DFT results

With G0W0 with the Bethe-Salpeter equation (from r²SCAN), we obtain for alpha-LiAlO2 a lowest direct exciton energy (G0W0+BSE) of 9.45 eV and a calculated exciton binding energy Eb accounted for in the optical band gap of 0.76 eV. With G0W0 with the Wannier-Mott model (from r²SCAN), we obtain for HgCd2O3 [R-3m] (remark: with the binding by the Wannier-Mott model) a lowest direct exciton energy (G0W0+BSE) of 1.37 eV.